## copper cadmium gallium sulfide CuCd2GaS4 (space group I-4)
LDA results
unit cell volume: 334.2 Å³
number of formula units Z: 2
volume per atom: 20.89 Å³

## La6IrO12 (space group R-3)
r2SCAN results
unit cell volume (hexagonal axes, Z = 3): 913.7 Å³
volume per atom: 16.03 Å³

## RbAlF4 (space group I-42m)
PBE results
unit cell volume: 255.0 Å³
number of atoms in the cell: 12

## lanthanum magnesium palladium silicide La5MgPdSi3 (space group Imm2)
r2SCAN results
unit cell volume: 1074 Å³
number of formula units Z: 4

## calcite-type InBO3
r2SCAN results
unit cell volume (hexagonal axes): 316.0 Å³
number of atoms in the cell: 30

## GeSnO2Cl2 (space group P4mm)
r2SCAN+rVV10 results
unit cell volume (6 atoms): 98.04 Å³

## Sr-Mg-Rh compound SrMgRh (space group Pnma)
r2SCAN results
unit cell volume (Z = 4): 280.1 Å³

## natrochalcite-type RbH3Cu2S2O10
SevenNet-0 (machine-learned potential) results
remark: not the ground state
unit cell volume (Z = 2): 424.6 Å³

## delta-Al3Ni2 (space group P-3m1)
PW91 results
unit cell volume (5 atoms): 69.89 Å³
volume per atom: 13.98 Å³

## calcium ruthenium rhodium phosphide CaRuRhP2 (space group I-4m2)
r2SCAN results
unit cell volume (Z = 2): 157.8 Å³

## rubidium sodium magnesium fluoride RbNa3Mg4F12 (space group Cmcm)
PBEsol results
unit cell volume: 962.4 Å³
number of formula units Z: 4

## magnesium nickel iridium boride Mg2NiIr5B2 (space group P4/mbm)
r2SCAN results
unit cell volume (Z = 2): 252.6 Å³

## magnesium actinium oxide MgAc2O4 (space group I4/mmm)
N12 results
unit cell volume (Z = 2): 199.9 Å³

## yttrium platinum silicide YPtSi3 (space group Cmmm)
r2SCAN results
unit cell volume (Z = 4): 359.8 Å³

## KCd2Ge2As3 (space group R-3m)
vdW-DF-cx results
unit cell volume (hexagonal axes): 622.5 Å³
number of formula units Z: 3

## La2CSe (space group P63/mmc)
PBEsol results
unit cell volume (8 atoms): 192.7 Å³

## NbMo3W2CN5 (space group Pm)
r2SCAN results
unit cell volume: 123.4 Å³
number of formula units Z: 1

## Y-Ti compound YTi3 (space group Cmcm)
PET-OMat-S (machine-learned potential) results
unit cell volume (Z = 4): 328.3 Å³

## C7H13O8N (space group P1)
r2SCAN+rVV10 results
unit cell volume: 244.2 Å³
number of atoms in the cell: 29

## strontium platinum silicide Sr2Pt2Si (space group C2/c)
r2SCAN+rVV10 results
unit cell volume (Z = 4): 454.0 Å³

## calcium gold germanide Ca3Au2Ge4 (space group C2/m)
r2SCAN results
unit cell volume: 410.9 Å³
number of formula units Z: 2

## Zr-In compound ZrIn6 (space group Fm-3m)
OFR2 results
unit cell volume: 690.7 Å³
number of atoms in the cell: 28
volume per atom: 24.67 Å³

## molybdenum cobalt silicide Mo2Co3Si4 (space group Imm2)
r2SCAN results
unit cell volume: 243.7 Å³
number of formula units Z: 2

## Mg-In compound MgIn (space group P-6m2)
LDA results
unit cell volume: 44.58 Å³
number of formula units Z: 1

## Ti-Sn compound TiSn (space group P63/mmc)
rev-vdW-DF2 results
unit cell volume (4 atoms): 109.4 Å³

## ruthenium aluminum germanide Ru4Al5Ge (space group Cmmm)
r2SCAN results
unit cell volume: 270.3 Å³
number of atoms in the cell: 20

## strontium antimonide SrSb2 (space group P21/m)
r2SCAN+rVV10 results
unit cell volume (Z = 2): 191.6 Å³

## LaH2Br (space group R-3m)
rVV10 results
unit cell volume (hexagonal axes, Z = 6): 452.2 Å³

## Mg-Ag compound MgAg (space group R-3m)
PBEsol results
unit cell volume (hexagonal axes, Z = 3): 108.6 Å³

## Ti-Cu compound Ti3Cu (space group Pm-3n)
WC results
unit cell volume: 120.3 Å³
number of atoms in the cell: 8

## Y4GaScN6 (space group C2/m)
HSE06 results
unit cell volume: 318.3 Å³
number of formula units Z: 2
volume per atom: 13.26 Å³

## InGaSb2 (space group P3m1)
PBEsol results
unit cell volume: 126.3 Å³
number of atoms in the cell: 4